DFT results

Formula & Symmetry & Functional & Result \\
\hline
Mg4Pd5Sn4 & R3m & r²SCAN & real part ε1 of the complex permittivity for 633 nm light -11; optical dielectric constant (imaginary part, 633 nm) 3.9 \\
LaHfNi2Si2 & P-3m1 & r²SCAN & real part ε1 of the complex permittivity for 633 nm light 5.0; optical dielectric constant (imaginary part, 633 nm) 15 \\
Y2MnRuSi2 & P-4m2 & r²SCAN & real part ε1 of the complex permittivity for 633 nm light -1.9; optical dielectric constant (imaginary part, 633 nm) 17 \\
TiCrCo & Imma & r²SCAN & real part ε1 of the complex permittivity for 633 nm light 2.3; optical dielectric constant (imaginary part, 633 nm) 34 \\
SmRhGe & Pnma & r²SCAN & real part ε1 of the complex permittivity for 633 nm light 5.9; optical dielectric constant (imaginary part, 633 nm) 16 \\
SrLa3Al8 & P3m1 & r²SCAN & real part ε1 of the complex permittivity for 633 nm light -3.9; optical dielectric constant (imaginary part, 633 nm) 27 \\
Y2Pt4In3Sn & P-4m2 & r²SCAN & real part ε1 of the complex permittivity for 633 nm light -3.8; optical dielectric constant (imaginary part, 633 nm) 14 \\
YPt2Zn2 & I4/mmm & r²SCAN & real part ε1 of the complex permittivity for 633 nm light -4.0; optical dielectric constant (imaginary part, 633 nm) 14 \\
TaW & C2/m & r²SCAN & optical dielectric constant (imaginary part, 633 nm) 22 \\
Ca2ScRh7P3 & I-4m2 & r²SCAN & real part ε1 of the complex permittivity for 633 nm light -5.8; optical dielectric constant (imaginary part, 633 nm) 20 \\
ordered BaMg0.5Zn3.5 & P-4m2 & r²SCAN & real part ε1 of the complex permittivity for 633 nm light -10; optical dielectric constant (imaginary part, 633 nm) 14 \\
UPuFeIr & F-43m & r²SCAN & real part ε1 of the complex permittivity for 633 nm light -3.0; optical dielectric constant (imaginary part, 633 nm) 51 \\
LaNi3Pt2 & P6/mmm & r²SCAN & real part ε1 of the complex permittivity for 633 nm light -6.4; optical dielectric constant (imaginary part, 633 nm) 24 \\
Ca2Pd4Sn3 & Cmce & r²SCAN & real part ε1 of the complex permittivity for 633 nm light -8.9; optical dielectric constant (imaginary part, 633 nm) 10 \\
Ta3CSb & Cmcm & r²SCAN & real part ε1 of the complex permittivity for 633 nm light 2.7; optical dielectric constant (imaginary part, 633 nm) 19 \\
AuAs2 & Pa-3 & r²SCAN & real part ε1 of the complex permittivity for 633 nm light 5.1; optical dielectric constant (imaginary part, 633 nm) 27 \\